DFT results

tetragonal W2Co3Al (space group P4/mmm, No. 123)
functional: HSE06
density of states within about 0.2 eV of the Fermi level: 0.210 states/eV per atom

hexagonal La2Pd2GeAs (space group P-6m2, No. 187), at a pressure of 1 GPa
functional: r²SCAN
density of states within about 0.2 eV of the Fermi level: 0.530 states/eV per atom

orthorhombic PtNO2F6 (space group Cmmm, No. 65), at a pressure of 1.5 GPa
functional: rVV10
density of states within about 0.2 eV of the Fermi level: 0.653 states/eV per atom
spin polarisation near the Fermi level: -75.59 %
largest spin moment on one atom: 0.401 μB

orthorhombic WV3C4 (space group Amm2, No. 38)
functional: HSE06
density of states within about 0.2 eV of the Fermi level: 0.491 states/eV per atom

tetragonal Ti2PdAg (space group P4/mmm, No. 123)
functional: WC
remark: doubtful
density of states within about 0.2 eV of the Fermi level: 1.210 states/eV per atom

tetragonal LaNiSb2 (space group P4/nmm, No. 129), +1% (110) biaxial strain, out-of-plane dimension fixed
functional: LDA
density of states within about 0.2 eV of the Fermi level: 0.655 states/eV per atom

orthorhombic VMoP2 (space group Pmc21, No. 26)
functional: HSE06
density of states within about 0.2 eV of the Fermi level: 0.461 states/eV per atom

Y2IrGa3 (space group Cm)
functional: r²SCAN
density of states within about 0.2 eV of the Fermi level: 0.525 states/eV per atom

tetragonal Ni4ZnAl3 (space group P4/mmm, No. 123)
functional: HSE06
density of states within about 0.2 eV of the Fermi level: 0.310 states/eV per atom

tetragonal CoPtSi (space group P4/nmm, No. 129), -0.75% uniaxial deformation along [001]
functional: PBEsol
density of states within about 0.2 eV of the Fermi level: 0.792 states/eV per atom
energy relative to the unstrained cell: 0.466 meV/atom
uniaxial stress, positive in tension: -1.518 GPa

tetragonal ordered Sn0.25Ge0.75 (space group P-4m2, No. 115)
functional: r2SCAN-L
density of states within about 0.2 eV of the Fermi level: 0.038 states/eV per atom

orthorhombic Ca2ZnNi2 (space group Immm, No. 71)
functional: vdW-DF-cx
density of states within about 0.2 eV of the Fermi level: 0.507 states/eV per atom

rhombohedral VW2N3 (space group R32, No. 155)
functional: r²SCAN
density of states within about 0.2 eV of the Fermi level: 0.518 states/eV per atom
Drude plasma energy (mean over directions): 6.261 eV
Drude plasma energy (in the basal plane): 6.093 eV
Drude plasma energy (along c): 6.584 eV
resistivity times mean free path, ρλ (mean over directions): 6.712 10⁻¹⁶ Ω m²
resistivity times mean free path, ρλ (in the basal plane): 7.078 10⁻¹⁶ Ω m²

tetragonal MoRu3Si2 (101) surface (space group P4/mmm, No. 123), 11.0 Å slab
functional: MS1
density of states within about 0.2 eV of the Fermi level: 0.570 states/eV per atom

tetragonal Ti5W4Ir (space group P4/mmm, No. 123)
functional: PBEsol
density of states within about 0.2 eV of the Fermi level: 1.218 states/eV per atom
shear modulus (Hill average): 58.56 GPa
Young's modulus (Hill average): 161.0 GPa
elastic constant C11: 277.4 GPa
elastic constant C12: 195.8 GPa
elastic constant C13: 170.8 GPa

CsCl-type RhIn, +1% (110) biaxial strain, out-of-plane dimension fixed
functional: r2SCAN+rVV10
density of states within about 0.2 eV of the Fermi level: 0.585 states/eV per atom
mean Fermi velocity: 3.884 10⁵ m/s
energy relative to the unstrained cell: 3.643 meV/atom
mean in-plane stress, positive in tension: 3.672 GPa

Ag (space group Fm-3m), +1.5% biaxial strain in the (111) plane
functional: HSE06
density of states within about 0.2 eV of the Fermi level: 0.235 states/eV per atom
mean Fermi velocity: 16.16 10⁵ m/s

tetragonal Ta2Co (space group I4/mcm, No. 140), +2% (110) biaxial strain, out-of-plane dimension fixed
functional: MS0
remark: doubtful: the average over energy may be far from the value at the Fermi level itself, and can even change the other way
density of states within about 0.2 eV of the Fermi level: 0.923 states/eV per atom

orthorhombic CrCoTe (space group Cmcm, No. 63), at a pressure of 4 GPa
functional: HSE06+D3(BJ)
density of states within about 0.2 eV of the Fermi level: 0.330 states/eV per atom
shear modulus (Hill average): 70.65 GPa
Young's modulus (Hill average): 174.0 GPa
Poisson's ratio (Hill average): 0.231

rhombohedral ScZrP2 (space group R-3m, No. 166)
functional: r²SCAN
density of states within about 0.2 eV of the Fermi level: 0.369 states/eV per atom
mean Fermi velocity: 6.529 10⁵ m/s

rhombohedral LaCo4Al3 (space group R-3m, No. 166)
functional: r²SCAN
density of states within about 0.2 eV of the Fermi level: 0.710 states/eV per atom

tetragonal Ir2CoAl3 (space group P4/mmm, No. 123)
functional: LDA (VWN)
density of states within about 0.2 eV of the Fermi level: 0.299 states/eV per atom
largest spin moment on one atom: 0.000 μB

tetragonal Y5Cu4Al (space group P4/mmm, No. 123)
functional: PBEsol
density of states within about 0.2 eV of the Fermi level: 0.595 states/eV per atom
shear modulus (Hill average): 37.70 GPa
Young's modulus (Hill average): 96.96 GPa
elastic constant C11: 116.8 GPa
elastic constant C12: 54.38 GPa
elastic constant C13: 56.30 GPa

tetragonal MnPd (space group P4/mmm, No. 123), under biaxial strain of +2% in the (001) plane
functional: PBEsol+SOC
remark: not the ground state; doubtful: the k-mesh, or the interpolation on it, may be too coarse
density of states within about 0.2 eV of the Fermi level: 0.514 states/eV per atom